* Al₃GaP₃N [Amm2]: GGA-PBEsol E_f -0.49 eV atom⁻¹
* Mn₅SiB₂ [I4/mcm]: r²SCAN E_f -0.35 eV atom⁻¹
* SnAl₂Ga₂ [P4/mbm]: r²SCAN E_f 0.16 eV atom⁻¹
* Au₂AgCu [Pmm2]: r²SCAN E_f -0.01 eV atom⁻¹
* AuCuPtMg₃Y₃ [P6̄]: r²SCAN E_f -0.66 eV atom⁻¹
* Zn₂Mg₂Sr [C2/m]: r²SCAN E_f -0.15 eV atom⁻¹
* TiSiSb [P4/nmm]: vdW-DF-cx (remark: doubtful: it includes the strain energy of another functional's geometry) E_f -0.52 eV atom⁻¹
* CeEuCu4Si4 [P4/mmm]: r²SCAN E_f -0.55 eV atom⁻¹
* Ga₂OCl₄ [P1̄]: r2SCAN+rVV10 E_f -1.52 eV atom⁻¹
* Ca₂C₃ [Pnnm]: r²SCAN E_f -0.32 eV atom⁻¹
* GaPd₆As [P4/mmm]: r²SCAN E_f -0.34 eV atom⁻¹
* filled skutterudite Ru₄LaSb₁₂: revPBE E_f -0.33 eV atom⁻¹
* KZC (K₂ZnCl₄) [I4/mmm]: BEEF-vdW E_f -1.72 eV atom⁻¹
* ordered Rh₅Zn₀.₅Cd₀.₅ [I4/mmm]: LDA (remark: doubtful: it includes the strain energy of another functional's geometry) E_f 0.00 eV atom⁻¹
* Ge2Si5 [C2/m]: SevenNet-l3i5 (machine-learned potential) E_f 0.01 eV atom⁻¹
* InAg₂Ta [P4mm]: SCAN E_f 0.12 eV atom⁻¹
* Ga₅Ru₂Ba [C2/m]: r²SCAN E_f -0.47 eV atom⁻¹
* PaCaSr₂O₆ [P2₁/c]: r²SCAN E_f -3.23 eV atom⁻¹
* PbSnCd₂Ge₂P₂As₂ [P1]: AM05 (remark: doubtful: it includes the strain energy of another functional's geometry) E_f 0.03 eV atom⁻¹
* In₃Al₅Cu₄Fe₂ [C2]: PET-OMat-S (machine-learned potential) E_f -0.04 eV atom⁻¹
* EuSrH₂Cl₂ [P4mm]: r²SCAN E_f -1.80 eV atom⁻¹
* SnDyCsBr₆ [P312]: r2SCAN+rVV10 E_f -1.68 eV atom⁻¹
* MgLaPdAg [R3m]: r2SCAN+D3(BJ) E_f -0.50 eV atom⁻¹
* chalcopyrite zinc silicon phosphide: PET-OMAD-S (machine-learned potential) E_f -0.32 eV atom⁻¹ [lab value: formation enthalpy -123.9 kJ/mol]